Formula; Symmetry; Theory; Remark; Result
TaNO; I4_1md, No. 109; PET-OMat-S (machine-learned potential); -; cell volume (Z = 4) 159.4 Å³
HfNbSe4; P63/mmc; r²SCAN+rVV10; -; "unit cell volume 283.8 Å³; number of formula units Z 2"
In24NiSi11S36; P1, No. 1; r²SCAN+rVV10; -; "volume of the conventional unit cell 1780 Å³; number of formula units Z 1"
PbSr3F8; Pm-3m, No. 221; DFT-PBEsol; -; cell volume V (12 atoms) 195.0 Å³
CuK5O2I2; Pbam, No. 55; DFT-r2SCAN; -; "volume of the unit cell 543.4 Å³; number of atoms in the cell 20"
In2Ag3SbSe6; P-3m1, No. 164; DFT-r2SCAN; -; "volume of the conventional unit cell 274.9 Å³; number of formula units Z 1; volume per atom 22.91 Å³"
SnRu4Sc3; R3, No. 146; DFT-r2SCAN; -; conventional cell volume (hexagonal axes, Z = 3) 403.0 Å³
B32 GaLi; -; PBE+D3(BJ); -; "unit-cell volume (Z = 8) 228.5 Å³; volume per atom 14.28 Å³"
WOBr2; C2/m, No. 12; r²SCAN+rVV10; -; "unit cell volume 343.4 Å³; number of formula units Z 4"
SrAu2SiS4; I222; DFT-r2SCAN; -; unit-cell volume (Z = 2) 381.4 Å³
Au3In8Pb; Pm-3m; DFT-r2SCAN; -; "cell volume V 308.6 Å³; number of atoms in the cell 12"
lead(IV) sulfide; P6_3mc, No. 186; rev-vdW-DF2; doubtful: it relaxed to a cell whose proportions differ from the given one's by over 8%; unit cell volume (6 atoms) 142.4 Å³
K2CeP2O8; I4_1/amd, No. 141; DFT-PBEsol; -; "unit cell volume 831.5 Å³; number of atoms in the cell 52; volume per atom 15.99 Å³"
Pd2BaP2; I4/mmm, No. 139; DFT-PBEsol; -; "conventional cell volume 201.1 Å³; number of formula units Z 2; volume per atom 20.11 Å³"
SbVBr8; P2, No. 3; SevenNet-l3i5+D3(BJ) (machine-learned potential); -; "cell volume 306.0 Å³; number of atoms in the cell 10"
TlSbTeSe; R3m, No. 160; r²SCAN+rVV10; -; "volume of the unit cell (hexagonal axes) 370.1 Å³; number of atoms in the cell 12"
Bi3MgLa; Pbcm, No. 57; r²SCAN+rVV10; -; unit cell volume (Z = 4) 600.0 Å³
LaRbCl4; R-3m, No. 166; DFT-PBE; -; unit cell volume (hexagonal axes, Z = 3) 586.0 Å³
TiNbAs; P4/nmm; DFT-r2SCAN; -; "conventional cell volume 100.8 Å³; number of formula units Z 2; volume per atom 16.80 Å³"
TiYSb; P4/nmm, No. 129; optB88-vdW; -; "unit cell volume (Z = 2) 139.4 Å³; volume per atom 23.23 Å³"
PtIrSc2; P4/mmm, No. 123; DFT-PBEsol; -; "cell volume V 67.04 Å³; number of atoms in the cell 4; volume per atom 16.76 Å³"
U2YCs3Se6; C2/m, No. 12; r²SCAN+rVV10; -; "unit cell volume 799.7 Å³; number of atoms in the cell 24; volume per atom 33.32 Å³"
TcAgF7; C2/c, No. 15; r²SCAN+rVV10; -; unit-cell volume (Z = 4) 566.6 Å³
gallium(II) sulfide; Cmcm, No. 63; r²SCAN+D3(BJ); -; "volume of the conventional unit cell 344.2 Å³; number of formula units Z 8; volume per atom 21.51 Å³"
Ag5Hg2In5S12O48; P2/m, No. 10; DFT-HSE06; -; "conventional cell volume 1045 Å³; number of atoms in the cell 72"
Ir4Ru5; I4/mmm, No. 139; PET-MAD-S 1.6 (machine-learned potential); -; "conventional cell volume 250.0 Å³; number of atoms in the cell 18"
MoNbS4; C2/m, No. 12; PBE+D3(BJ); -; "volume of the unit cell 429.8 Å³; number of atoms in the cell 24"
Sn2Rh; Fm-3m, No. 225; DFT-HSE06; -; "volume of the unit cell 252.2 Å³; number of atoms in the cell 12"
La2SbO5; P-1; r²SCAN+rVV10; -; "cell volume 1012 Å³; number of atoms in the cell 64; volume per atom 15.82 Å³"
Rh2NiScB; P4/mmm, No. 123; DFT-r2SCAN; -; "cell volume V 64.80 Å³; number of atoms in the cell 5"
As3Se4; C2/m, No. 12; r²SCAN+rVV10; -; conventional cell volume (14 atoms) 324.0 Å³
Ba3HfSn2O9; P4/mmm; DFT-PBE; -; "unit cell volume (15 atoms) 221.0 Å³; volume per atom 14.73 Å³"